DFT results

crystal & symmetry & method & result \\
\hline
MgCd5ZnTe7 & R3m & PBEsol & unit-cell volume (hexagonal axes) 1394 Å³; number of formula units Z 3 \\
MgZrNi2 & Fm-3m & SevenNet-0 (machine-learned potential) & unit cell volume (16 atoms) 245.1 Å³; volume per atom 15.32 Å³ \\
cesium tin chloride (CsSnCl3) & R3m & r2SCAN & unit cell volume (hexagonal axes, Z = 3) 533.9 Å³ \\
silicon carbide (SiC) & Cm & PBE+D4 & unit cell volume (Z = 8) 173.6 Å³ \\
ZnB2ZrO6 & R-3 & MACE-MPA-0 (machine-learned potential) & unit cell volume (hexagonal axes, Z = 3) 310.5 Å³ \\
RbNbOI4 & P-1 & r2SCAN+D3(BJ) & unit-cell volume 233.7 Å³; number of formula units Z 1 \\
Os2MnSb & Fm-3m & r2SCAN & conventional cell volume 243.0 Å³; number of formula units Z 4 \\
V4CrW & P2/m & HSE06 & unit cell volume (6 atoms) 78.95 Å³ \\
Ga2BAs2Sb & Imm2 & PBEsol & unit cell volume 250.6 Å³; number of atoms in the cell 12; volume per atom 20.89 Å³ \\
TiCoSn & F-43m & vdW-DF2 & unit cell volume (12 atoms) 225.5 Å³ \\
Hf2Zr2Ni7Ge6 & Fmmm & SevenNet-l3i5 (machine-learned potential) & volume of the unit cell (Z = 4) 968.7 Å³; volume per atom 14.25 Å³ \\
WIr3O8 & C2/m & PBEsol & cell volume V 258.8 Å³; number of formula units Z 2; volume per atom 10.78 Å³ \\
Mn5FeCo4 & P4/mmm & PET-OMat-S (machine-learned potential) & unit cell volume 114.4 Å³; number of formula units Z 1; volume per atom 11.44 Å³ \\
GaSiTe & R-3m & r2SCAN+rVV10 & volume of the unit cell (hexagonal axes) 478.8 Å³; number of formula units Z 6; volume per atom 26.60 Å³ \\
Pa2CCl2 & R-3m & r2SCAN+rVV10 & volume of the unit cell (hexagonal axes, Z = 3) 321.1 Å³ \\
CaMg2AsBi & P3m1 & PET-MAD-S 1.6 (machine-learned potential) & cell volume V 132.9 Å³; number of formula units Z 1; volume per atom 26.58 Å³ \\